SrAlTaO5 (C2/c, No. 15) | HSE06 hybrid DFT | volume of the unit cell (Z = 4) 425.6 Å³ | volume per atom 13.30 Å³
SrCd2O3 (P-3m1, No. 164) | DFT-LDA | volume of the unit cell (Z = 1) 81.06 Å³
witherite (BaCO3) (Pnma) | HSE06 hybrid DFT | volume of the unit cell 308.6 Å³ | number of atoms in the cell 20 | volume per atom 15.43 Å³
Lu2SnS4 (Fd-3m) | r2SCAN meta-GGA | volume of the unit cell (56 atoms) 1468 Å³
Ba3SrHf2Se8 (Pm, No. 6) | DFT (PBEsol) | volume of the unit cell (14 atoms) 440.3 Å³ | volume per atom 31.45 Å³
Cs10Mg7Zn3As10 (Pmm2, No. 25) | r²SCAN+rVV10 | volume of the unit cell 983.7 Å³ | number of formula units Z 1
C6H4F4Br2P2 (P-1, No. 2) | DFT-LDA | volume of the unit cell 252.7 Å³ | number of atoms in the cell 18
BaTiP2 (Cmcm, No. 63) | DFT (PBEsol) | volume of the unit cell (Z = 4) 369.6 Å³ | volume per atom 23.10 Å³
ZrPtS2Se2 (P-3m1, No. 164) | rVV10 | volume of the unit cell (Z = 1) 137.7 Å³
Gd2CN2O2 (P-3m1, No. 164) | DFT (PBEsol) | volume of the unit cell (Z = 1) 99.73 Å³ | volume per atom 14.25 Å³
La3Ga2 (I4/mmm, No. 139) | r²SCAN+SOC | volume of the unit cell (10 atoms) 283.9 Å³
ZrCuSn (P-6m2, No. 187) | r2SCAN meta-GGA | volume of the unit cell 112.9 Å³ | number of formula units Z 2 | volume per atom 18.82 Å³
β-K2CO3 | SevenNet-0 (machine-learned potential) | volume of the unit cell 394.3 Å³ | number of atoms in the cell 24
Cd4ZnS5 (R3m, No. 160) | r²SCAN+rVV10 | volume of the unit cell (hexagonal axes) 715.5 Å³ | number of formula units Z 3
alpha-quartz SiO2 (P3121) | DFT-LDA | volume of the unit cell (Z = 3) 103.3 Å³
CaPt3B (P-6m2, No. 187) | vdW-DF-C09 | volume of the unit cell 76.60 Å³ | number of formula units Z 1
ScTi2TaO8 (I-4m2) | DFT (PBEsol) | volume of the unit cell (Z = 2) 279.8 Å³
Mg2BiN (R-3m, No. 166) | PET-MAD-S 1.6 (machine-learned potential) | volume of the unit cell (hexagonal axes) 210.8 Å³ | number of formula units Z 3
CoCl2 (Fm-3m, No. 225) | DFT-LDA (remark: not the ground state) | volume of the unit cell (12 atoms) 202.7 Å³
zinc-blende CuCl | r²SCAN+D3 | volume of the unit cell (8 atoms) 150.7 Å³
MgCd3S2Se2 (Fmm2, No. 42) | PET-OMat-S (machine-learned potential) | volume of the unit cell 869.6 Å³ | number of formula units Z 4 | volume per atom 27.17 Å³
C7H4Br2Se (P21/m) | HSE06+D3(BJ) | volume of the unit cell (28 atoms) 397.9 Å³ | volume per atom 14.21 Å³
Lu2Cu2Se3S (P2_1/m, No. 11) | r²SCAN+D4 | volume of the unit cell 343.5 Å³ | number of formula units Z 2
MoReSe4 (P-6m2, No. 187) | rVV10 | volume of the unit cell (Z = 1) 128.8 Å³
W2Mn4GeSi (P4/mmm, No. 123) | BEEF-vdW | volume of the unit cell 100.5 Å³ | number of formula units Z 1 | volume per atom 12.57 Å³
Ir3NiSi8 (Pmmm) | DFT (PBE) | volume of the unit cell (Z = 1) 180.5 Å³ | volume per atom 15.04 Å³
MgMnPN3 (Cc, No. 9) | r²SCAN+rVV10 | volume of the unit cell (24 atoms) 261.1 Å³ | volume per atom 10.88 Å³
TaPt2Zn2 (Cmmm, No. 65) | r2SCAN meta-GGA | volume of the unit cell (Z = 2) 149.4 Å³ | volume per atom 14.94 Å³
Cd3Zn7Cl16 (P2_1/m, No. 11) | r²SCAN+rVV10 | volume of the unit cell 1254 Å³ | number of formula units Z 2
Zr4S5Se2Te (P3m1) | GFN1-xTB (tight binding) (remark: doubtful: it relaxed to a cell whose proportions differ from the given one's by over 8%) | volume of the unit cell (12 atoms) 266.6 Å³
NiAuSn4 (P4/mmm) | HSE06 hybrid DFT | volume of the unit cell (6 atoms) 135.8 Å³
Nb8Pt (Fmmm, No. 69) | HISS | volume of the unit cell 623.8 Å³ | number of formula units Z 4